First-principles data

crystal, space group, system, method, result
pyrochlore Tc2Sm2O7, -, calculated at 600 K, DFT (r2SCAN), lattice thermal conductivity 2.2 W/(m K); isotopically pure lattice thermal conductivity 2.2 W/(m K); lattice thermal conductivity in 100 nm grains 1.8 W/(m K); lattice thermal diffusivity 0.72 mm²/s; isochoric heat capacity 3.06 MJ/(m³ K); heat capacity weighted anharmonic linewidth percent of frequency 7.2
InBi3Se6, "R3m, #160", calculated at 300 K, r²SCAN+rVV10, lattice thermal conductivity (a) 1.3 W/(m K); lattice thermal conductivity (b) 1.3 W/(m K)
VMg2LaN4, "Pmn21, #31", calculated at 300 K, DFT (r2SCAN), lattice thermal conductivity 7.3 W/(m K); isotopically pure lattice thermal conductivity 7.4 W/(m K); lattice thermal conductivity in 100 nm grains 4.3 W/(m K); lattice thermal diffusivity 3.4 mm²/s; isochoric heat capacity 2.18 MJ/(m³ K); heat capacity weighted anharmonic linewidth percent of frequency 1.3
Li2TiF6, P42/mnm, at 300 K, DFT (r2SCAN), lattice thermal conductivity (a) 3.1 W/(m K); lattice thermal conductivity (b) 3.1 W/(m K); lattice thermal conductivity (c) 2.2 W/(m K)
EuLa2S4, "I-42d, #122", calculated at 600 K, DFT (r2SCAN), lattice thermal conductivity 1.1 W/(m K); isotopically pure lattice thermal conductivity 1.1 W/(m K); lattice thermal conductivity in 100 nm grains 0.92 W/(m K); lattice thermal diffusivity 0.65 mm²/s; isochoric heat capacity 1.70 MJ/(m³ K); heat capacity weighted anharmonic linewidth percent of frequency 5.0
MgCoO2, P21/m, at 300 K, r²SCAN+U, lattice thermal conductivity (a) 13 W/(m K); lattice thermal conductivity (b) 18 W/(m K); lattice thermal conductivity (c) 13 W/(m K)
RuZnSbO6, "P42nm, #102", calculated at 600 K, DFT (r2SCAN), lattice thermal conductivity (a) 6.0 W/(m K); lattice thermal conductivity (b) 6.0 W/(m K); lattice thermal conductivity (c) 6.7 W/(m K)
PdNiS4, "C2/c, #15", calculated at 300 K, r²SCAN+rVV10, lattice thermal conductivity 6.1 W/(m K); isotopically pure lattice thermal conductivity 6.1 W/(m K); lattice thermal conductivity in 100 nm grains 4.0 W/(m K); lattice thermal diffusivity 3.1 mm²/s; isochoric heat capacity 1.97 MJ/(m³ K); heat capacity weighted anharmonic linewidth percent of frequency 2.0